{"formula": "BeB2C2", "sg": "Pmmn", "xc": "HSE06", "energy of formation [eV per atom]": -0.13}
{"formula": "Pd3In", "sg": "Fm-3m", "xc": "PBEsol", "remark": "without LO-TO splitting", "top optical phonon [cm⁻¹]": 191}
{"formula": "Nd3TaN4(20-1) surface", "sg": "C2/c", "xc": "r²SCAN", "remark": "on (20−1), N next to Nd, H to N and Nd", "barrier to splitting adsorbed NH3 in r2SCAN [eV]": 0.34, "transition-state energy for splitting NH3 in r2SCAN [eV]": -0.35}
{"formula": "BaPdAg2In4", "sg": "R-3m", "case": "Fe substitutional on Pd, 1 of 4 replaced", "xc": "r²SCAN", "remark": "doubtful", "net spin moment of the cell [μB]": 2.536}
{"formula": "Co2Ge (dicobalt germanide)", "sg": "P4/nmm", "xc": "HSE06", "density of states within about 0.4 eV of the Fermi level [states/eV per atom]": 0.257, "spin polarisation near the Fermi level [%]": 12.40, "largest spin moment on one atom [μB]": 2.073}
{"formula": "amorphous Si30Ge19S37Te14", "xc": "r2SCAN with HSE06's shift", "remark": "a learned potential made the glass", "refractive index at 1550 nm": 2.763}
{"formula": "La3Nb2P2N4", "sg": "I4/mmm", "xc": "r²SCAN", "plasma frequency [eV]": 2.39, "rms Fermi velocity [×10⁵ m/s]": 4.34, "resistivity times mean free path [×10⁻¹⁶ Ω m²]": 41.6, "lowest plasma frequency [eV]": 0.59, "highest plasma frequency [eV]": 2.90, "resistivity times mean free path along best axis [×10⁻¹⁶ Ω m²]": 29.2}
{"formula": "RbAgYF5", "sg": "C2/c", "xc": "r²SCAN", "mean electron mass [electron masses]": 0.65}
{"formula": "Cs3NpO2Cl4", "sg": "C2/c", "case": "(001) surface, ending in half a plane of Cs over CsOCl, from the bulk band edges", "xc": "r2SCAN+rVV10", "surface electron affinity [eV]": 2.00}
{"formula": "BaZn2AlSn", "sg": "I4mm", "xc": "SevenNet-0 (machine-learned potential)", "remark": "doubtful: it relaxed to a cell whose proportions differ from the given one's by over 8%", "bulk modulus [GPa]": 38}
{"formula": "Fe3Pt", "sg": "Fm-3m", "xc": "r²SCAN", "density [g/cm³]": 11.61, "energy above competing phases [meV/atom]": 27, "cohesive energy [eV/atom]": 5.09, "states at Fermi level [per eV per atom]": 0.58}
{"formula": "In3Al2As3Bi2", "sg": "R3m", "xc": "PET-OMat-S+D3(BJ) (machine-learned potential)", "shear modulus (Hill average) [GPa]": 20.44, "Young's modulus (Hill average) [GPa]": 53.63, "elastic constant C11 [GPa]": 75.26, "elastic constant C12 [GPa]": 32.64, "elastic constant C13 [GPa]": 30.77, "elastic constant C33 [GPa]": 89.81}
{"formula": "Zr4AgCu", "sg": "P4/mmm", "xc": "PBEsol", "remark": "without LO-TO splitting", "top optical phonon [cm⁻¹]": 208}
{"formula": "Sc4P3Te", "sg": "P63/mmc", "xc": "HSE06", "energy of formation [eV per atom]": -1.68}
{"formula": "InB4N2As3", "sg": "R3m", "xc": "r²SCAN", "volume [Å³ per atom]": 12.6}
{"formula": "Ir7Ga", "sg": "Fm-3m", "xc": "r²SCAN", "states at Fermi level with spin-orbit coupling [per eV per atom]": 0.76}